crystal & symmetry & method & result \\
\hline
LaSn$_2$Pb & P4/mmm, No. 123 & DFT (PBE) & unit cell volume 115.7 Å³; number of formula units Z 1; volume per atom 28.93 Å³ \\
CsRb3P2F10 & Pmm2 & DFT-LDA & unit-cell volume (16 atoms) 287.4 Å³ \\
Sn$_3$GeSi & R3m, No. 160 & DFT-LDA & volume of the conventional unit cell (hexagonal axes) 833.2 Å³; number of atoms in the cell 30 \\
Ti2RuO7 & P21/c & r2SCAN+rVV10 & volume of the conventional unit cell (40 atoms) 417.6 Å³ \\
niobium & - & PW91 & unit cell volume 36.08 Å³; number of atoms in the cell 2 \\
MgGa2 & I4/mmm & r2SCAN+SOC & unit cell volume 110.3 Å³; number of atoms in the cell 6; volume per atom 18.38 Å³ \\
Hf$_2$Zr$_2$In & Cmmm, No. 65 & r2SCAN meta-GGA & unit cell volume 443.4 Å³; number of formula units Z 4 \\
hexagonal gadolinium oxide & P$\bar{3}$m1, No. 164 & PET-OMat-S+D3(BJ) (machine-learned potential) & unit cell volume (Z = 1) 70.59 Å³ \\
FrRuF$_6$ & R$\bar{3}$, No. 148 & MS-PBEl & cell volume (hexagonal axes, 24 atoms) 518.3 Å³ \\
NiPtGeO$_5$ & P$\bar{3}$, No. 147 & r2SCAN+U & unit cell volume 481.4 Å³; number of formula units Z 6 \\
GeSSe & I2$_1$2$_1$2$_1$, No. 24 & r2SCAN meta-GGA & unit-cell volume 313.9 Å³; number of atoms in the cell 12 \\
Ni$_2$Cu$_3$Al$_3$ & C2/m, No. 12 & PET-OMat-S (machine-learned potential) & volume of the conventional unit cell 201.3 Å³; number of atoms in the cell 16 \\
Cu3Au-type Ni$_3$Mn & - & DFT (PBEsol) & unit cell volume (4 atoms) 43.03 Å³ \\
In$_3$Ga$_2$P$_2$Sb$_3$ & C2, No. 5 & PET-MAD-S 1.6 (machine-learned potential) & cell volume (20 atoms) 570.1 Å³; volume per atom 28.51 Å³ \\
Cu2HgO4 & I41/a & r2SCAN meta-GGA & cell volume V 310.2 Å³; number of formula units Z 4 \\
Si$_4$Ge$_3$C & P$\bar{4}$3m, No. 215 & GFN1-xTB (tight binding) & unit cell volume (8 atoms) 155.9 Å³ \\
Sc$_3$Ag$_2$ & P$\bar{3}$m1, No. 164 & r2SCAN meta-GGA & unit cell volume (5 atoms) 112.4 Å³ \\
In$_4$AsSb$_3$ & Pmm2, No. 25 & DFT (PBEsol) & cell volume V 263.6 Å³; number of formula units Z 1 \\
KSrCO3F & P-6m2 & PET-MAD-S 1.6 (machine-learned potential) & unit cell volume (Z = 1) 111.8 Å³; volume per atom 15.98 Å³ \\
Sr$_2$Pd$_2$As & C2/m, No. 12 & r2SCAN+rVV10 & unit cell volume (20 atoms) 507.4 Å³ \\
AlB$_2$N$_3$ & Cm, No. 8 & DFT (PBE) & volume of the unit cell 106.0 Å³; number of atoms in the cell 12 \\
Hf$_3$Zr$_4$C$_2$N$_5$ & I4mm, No. 107 & PET-MAD-S 1.6 (machine-learned potential) & volume of the conventional unit cell (Z = 2) 341.6 Å³; volume per atom 12.20 Å³ \\
InGa$_2$As$_3$ & I$\bar{4}$m2, No. 119 & DFT (PBE) & conventional cell volume 308.9 Å³; number of atoms in the cell 12 \\
Ti2CuZn & Fm-3m & r2SCAN meta-GGA & cell volume V 239.2 Å³; number of atoms in the cell 16 \\
MgLaAu₂Zn₂ & #164 & SevenNet-0 (machine-learned potential) & volume of the unit cell (Z = 1) 124.7 Å³ \\
wurtzite indium arsenide & - & MACE-MPA-0 (machine-learned potential) & volume of the unit cell (4 atoms) 118.9 Å³ \\
A15 Nb3Si & Pm-3n & DFT (PBEsol) & unit-cell volume 129.3 Å³; number of formula units Z 2; volume per atom 16.17 Å³ \\
LaAgPt$_2$Al$_2$ & Cccm, No. 66 & r2SCAN+SOC & volume of the unit cell 450.2 Å³; number of atoms in the cell 24 \\
Ca2AuAsO6 & C2/m & DFT (PBEsol) & unit-cell volume (20 atoms) 245.8 Å³ \\
Sr2PdTeO6 & C2/m & DFT-LDA & unit cell volume (Z = 2) 266.2 Å³ \\
Zr$_2$MgIn & Pmmm, No. 47 & DFT-LDA & unit cell volume 82.57 Å³; number of formula units Z 1 \\
Cs$_2$Si$_2$O$_3$Se$_2$ & P$\bar{4}$3m, No. 215 & HSE06 hybrid DFT & unit cell volume 567.5 Å³; number of formula units Z 2 \\